{"compound": "rhombohedral InBNAs", "space_group": "R3m, No. 160", "method": "PET-OMat-S (machine-learned potential)", "unit cell volume (hexagonal axes, 12 atoms) [Å³]": 165.4, "volume per atom [Å³]": 13.79}
{"compound": "orthorhombic Mg₂GeO₄", "space_group": "Fddd, No. 70", "method": "r2SCAN", "conventional cell volume [Å³]": 621.9, "number of formula units Z": 8}